Zr3Se4 (zirconium selenide) [Cmmm]
functional: r2SCAN
share of sunlight that a flat surface absorbs: 44 %
plasmonic quality −ε1/ε2 at 633 nm: 0.92
reflectance at 633 nm: 56 %
share of daylight that a film 10 nm thick passes: 67 %

Na8OF3 [R-3m]
functional: r2SCAN+rVV10
share of sunlight that a flat surface absorbs: 42 %
plasmonic quality −ε1/ε2 at 633 nm: 0.00
reflectance at 633 nm: 65 %

intermetallic Ca2Pd2Hg [Immm]
functional: r2SCAN
share of sunlight that a flat surface absorbs: 40 %
plasmonic quality −ε1/ε2 at 633 nm: 0.43
reflectance at 633 nm: 55 %
transmittance of daylight through a film 10 nm thick: 41 %
contrast of the reflectance between polarisations at 633 nm: 25 points
mean ε2 of the transitions between bands from 800 to 2500 nm: 18.0

AcTe3S [P21/m]
functional: r2SCAN+rVV10
share of sunlight that a flat surface absorbs: 42 %
plasmonic quality −ε1/ε2 at 633 nm: 0.63
reflectance at 633 nm: 53 %

intermetallic BaCuSn2 [Cmcm]
functional: r2SCAN
share of sunlight that a flat surface absorbs: 47 %
plasmonic quality −ε1/ε2 at 633 nm: 0.00
reflectance at 633 nm: 49 %
transmittance of daylight through a film 10 nm thick: 32 %

intermetallic Li2Mg2Ga5Al [R3m]
functional: r2SCAN
share of sunlight that a flat surface absorbs: 38 %
plasmonic quality −ε1/ε2 at 300 nm: 1.61
reflectance at 300 nm: 77 %
transmittance of daylight through a film 10 nm thick: 8 %
contrast of the reflectance between polarisations at 300 nm: 3 points
ratio of the second-greatest to the greatest of the three principal plasma energies: 1

Li2ZnGe3 (lithium zinc germanide) [P3m1]
functional: r2SCAN
share of sunlight that a flat surface absorbs: 53 %
plasmonic quality −ε1/ε2 at 300 nm: 0.49
reflectance at 300 nm: 64 %
transmittance of daylight through a film 10 nm thick: 15 %
contrast of the reflectance between polarisations at 300 nm: 6 points

intermetallic LiMgCdIn [F-43m]
functional: r2SCAN
share of sunlight that a flat surface absorbs: 17 %
plasmonic quality −ε1/ε2 at 250 nm: 2.76
reflectance at 250 nm: 78 %
transmittance of daylight through a film 10 nm thick: 27 %
contrast of the reflectance between polarisations at 250 nm: 0 points
ratio of the second-greatest to the greatest of the three principal plasma energies: 1

Ti3Pd8In5 [Pm-3m]
functional: r2SCAN
share of sunlight that a flat surface absorbs: 46 %
plasmonic quality −ε1/ε2 at 633 nm: 0.00
reflectance at 633 nm: 50 %
transmittance of daylight through a film 10 nm thick: 24 %
contrast of the reflectance between polarisations at 633 nm: 0 points
ratio of the second-greatest to the greatest of the three principal plasma energies: 1

Au2BiP2 [Cmcm]
functional: r2SCAN
share of sunlight that a flat surface absorbs: 41 %
plasmonic quality −ε1/ε2 at 633 nm: 0.20
reflectance at 633 nm: 54 %
transmittance of daylight through a film 10 nm thick: 29 %
contrast of the reflectance between polarisations at 633 nm: 9 points
redness a* less yellowness b*: -8

intermetallic Na3Li2Bi4 [I4/mmm]
functional: r2SCAN+rVV10
share of sunlight that a flat surface absorbs: 28 %
plasmonic quality −ε1/ε2 at 555 nm: 5.78
reflectance at 555 nm: 72 %
contrast of the reflectance between polarisations at 555 nm: 72 points

YCuSb2 (yttrium copper antimonide) [P4/nmm]
functional: r2SCAN+rVV10
share of sunlight that a flat surface absorbs: 45 %
plasmonic quality −ε1/ε2 at 633 nm: 0.00
reflectance at 633 nm: 50 %

V3CAs [Cmcm]
functional: r2SCAN
share of sunlight that a flat surface absorbs: 41 %
plasmonic quality −ε1/ε2 at 633 nm: 0.12
reflectance at 633 nm: 59 %
transmittance of daylight through a film 10 nm thick: 22 %
contrast of the reflectance between polarisations at 633 nm: 4 points
ratio of the second-greatest to the greatest of the three principal plasma energies: 0.97

K2TlTe6 (potassium thallium telluride) [Imm2]
functional: r2SCAN+rVV10
share of sunlight that a flat surface absorbs: 45 %
plasmonic quality −ε1/ε2 at 633 nm: 1.48
reflectance at 633 nm: 60 %
transmittance of daylight through a film 10 nm thick: 55 %
contrast of the reflectance between polarisations at 633 nm: 64 points

zirconium silicon telluride [P4/nmm]
functional: r2SCAN+rVV10
share of sunlight that a flat surface absorbs: 56 %
plasmonic quality −ε1/ε2 at 633 nm: 0.00
reflectance at 633 nm: 38 %
transmittance of daylight through a film 10 nm thick: 34 %
contrast of the reflectance between polarisations at 633 nm: 0 points
mean ε2 of the transitions between bands from 800 to 2500 nm: 14.4

BaPd2P2 (barium palladium phosphide) [I4/mmm]
functional: r2SCAN
share of sunlight that a flat surface absorbs: 47 %
plasmonic quality −ε1/ε2 at 633 nm: 0.03
reflectance at 633 nm: 40 %
transmittance of daylight through a film 10 nm thick: 56 %
contrast of the reflectance between polarisations at 633 nm: 15 points

YSbSe [P4/nmm]
functional: r2SCAN
share of sunlight that a flat surface absorbs: 50 %
plasmonic quality −ε1/ε2 at 633 nm: 0.00
reflectance at 633 nm: 43 %
transmittance of daylight through a film 10 nm thick: 52 %
contrast of the reflectance between polarisations at 633 nm: 16 points
mean ε2 of the transitions between bands from 800 to 2500 nm: 5.0

intermetallic Li2In3 [P4/mmm]
functional: r2SCAN
share of sunlight that a flat surface absorbs: 16 %
plasmonic quality −ε1/ε2 at 532 nm: 1.93
reflectance at 532 nm: 83 %
transmittance of daylight through a film 10 nm thick: 20 %
contrast of the reflectance between polarisations at 532 nm: 3 points
ratio of the second-greatest to the greatest of the three principal plasma energies: 1

Pd3Ga5Si [Imm2]
functional: r2SCAN
share of sunlight that a flat surface absorbs: 26 %
plasmonic quality −ε1/ε2 at 633 nm: 1.01
reflectance at 633 nm: 69 %
transmittance of daylight through a film 10 nm thick: 34 %
contrast of the reflectance between polarisations at 633 nm: 5 points
mean ε2 of the transitions between bands from 800 to 2500 nm: 48.1

intermetallic HfAu2 [I4/mmm]
functional: r2SCAN
share of sunlight that a flat surface absorbs: 50 %
plasmonic quality −ε1/ε2 at 633 nm: 0.00
reflectance at 633 nm: 42 %
transmittance of daylight through a film 10 nm thick: 24 %

CuCdSb (copper cadmium antimonide) [F-43m]
functional: r2SCAN+rVV10
share of sunlight that a flat surface absorbs: 44 %
plasmonic quality −ε1/ε2 at 633 nm: 0.00
reflectance at 633 nm: 54 %
transmittance of daylight through a film 10 nm thick: 9 %
contrast of the reflectance between polarisations at 633 nm: 0 points
mean ε2 of the transitions between bands from 800 to 2500 nm: 6.8

ZnZrTe (zinc zirconium telluride) [P4/nmm]
functional: r2SCAN+rVV10
share of sunlight that a flat surface absorbs: 49 %
plasmonic quality −ε1/ε2 at 633 nm: 0.00
reflectance at 633 nm: 45 %
transmittance of daylight through a film 10 nm thick: 37 %
contrast of the reflectance between polarisations at 633 nm: 5 points

Li4Zn3Ge (lithium zinc germanide) [P-4m2]
functional: r2SCAN
share of sunlight that a flat surface absorbs: 40 %
plasmonic quality −ε1/ε2 at 633 nm: 0.44
reflectance at 633 nm: 51 %
transmittance of daylight through a film 10 nm thick: 50 %
contrast of the reflectance between polarisations at 633 nm: 1 points
ratio of the second-greatest to the greatest of the three principal plasma energies: 1

SrCd5Zn2 [Immm]
functional: r2SCAN
share of sunlight that a flat surface absorbs: 28 %
plasmonic quality −ε1/ε2 at 532 nm: 0.75
reflectance at 532 nm: 67 %
transmittance of daylight through a film 10 nm thick: 25 %
contrast of the reflectance between polarisations at 532 nm: 15 points